DFT results

According to HSE06, the (110) facet of MgPtAs (magnesium platinum arsenide) (F$\bar{4}$3m) (10.7 Å thick layer) (remark: doubtful: it includes the strain energy of another functional's geometry) has a γ$_{surf}$ of 0.89 J/m².

According to r2SCAN+rVV10, the (001) facet of AgHg$_{2}$InTe$_{4}$ (silver mercury indium telluride) (I$\bar{4}$2m) (top layer a half-occupied layer of Hg, then 2 Te) has a γ$_{surf}$ of 0.23 J/m².